Calculated properties

formula, symmetry, system, theory, result
BaGe(AsO4)2, C2/m, -, "an independent-particle absorption spectrum (r²SCAN, shifted to HSE06's gap)", birefringence at 589 nm 0.050; refractive index at 589 nm 1.77; calculated optical absorption edge minus bandgap 0.28 eV
barium niobium tungsten selenide (BaNb2WSe6), P-6, "gap: own, wavelength: 589, thickness: 500", r²SCAN, birefringence at 589 nm 1.475